First-principles data

| compound | symmetry | case | functional | remark | result |
|---|---|---|---|---|---|
| Ir1 Nb3 Ni2 | P4/mmm, No. 123 | - | SOGGA | - | mean density of states in a window of roughly ±0.4 eV centred on EF 0.918 states/eV per atom |
| Ga3 Mg1 Sc4 | R-3m, No. 166 | - | r2SCAN meta-GGA | - | ħω_p 3.24 eV; root-mean-square Fermi velocity 3.91 ×10⁵ m/s; resistivity–mean free path product (ρλ) 20.5 ×10⁻¹⁶ Ω m²; smallest intraband plasma frequency 2.97 eV; maximum Drude plasma frequency 3.36 eV; resistivity scaling figure of merit ρλ for the best axis 18.9 ×10⁻¹⁶ Ω m² |
| HgMoO4 (mercury(II) molybdate) | P2/c, No. 13 | - | MS-PBEl | - | electron effective mass m* 0.83 m₀ |
| YIr2Ga5 | Immm | - | r2SCAN meta-GGA | - | ε2^inter(3 eV) 15; ε2^inter(5 eV) 9.9 |
| Li1 Nd1 Sn1 | P6_3mc, No. 186 | - | r2SCAN meta-GGA | - | atomic volume 25.2 Å3/atom |
| Cd1 P4 Si2 Zn1 | I-4, No. 82 | neodymium substitutional on cadmium | r2SCAN with HSE06 band edges | - | number of unpaired spins in the +1 charge state (4f electrons not counted) 0.00; number of unpaired spins in the 0 charge state (4f electrons not counted) 1; number of unpaired spins in the -1 charge state (4f electrons not counted) 0.00 |
| B2 ScIr | Pm-3m | - | phonons alone in r2SCAN, at 300 K | - | r2SCAN electron mean free path at 300 K 110.2 nm |
| Ag1 Mg4 Pd2 Pt1 | R-3m, No. 166 | - | r2SCAN meta-GGA | - | Vzz at the Pd nucleus -0.09 ×10²¹ V/m²; EFG asymmetry parameter η at the Pd site 0.00; Pd quadrupolar coupling constant CQ (absolute value) 1.47 MHz; max. NQR freq. (Pd) 0.440 MHz; Vzz at the Ag nucleus 0.64 ×10²¹ V/m²; EFG asymmetry parameter η at the Ag site 0.00 |
| a-B2O3-MgO-Al2O3-SiO2 (molar ratio 45.6:30.4:14.4:9.6) | - | - | r2SCAN+rVV10 | a learned potential made the glass | vibrational specific heat (harmonic, T = 500 K) 1.14 J/g·K; vibrational specific heat (harmonic, T = 600 K) 1.22 J/g·K |
| Cd4ZnTe5 | R3m | - | MPB, on r2SCAN with the gap of HSE06 | - | smallest distance between the centers of two waveguides for 1550 nm light 1410 nm |
| Ba2 F8 Zn1 | C2/m, No. 12 | - | r2SCAN meta-GGA | has imaginary modes; without LO-TO splitting | top zone-centre optical mode 554 1/cm |
| Bi2 Cl8 Cs1 | Cmmm, No. 65 | - | r2SCAN+rVV10 | - | total magnetic moment per atom 0.00 μ_B/atom |